DFT results

Crystal	Space group	Theory	Curie temperature (Tc) [K]	T_MFA [K]	Curie–Weiss θ [K]	Magnon band width [meV]
Co2Pt2GeSi	P4mm	r²SCAN	225	451	451	600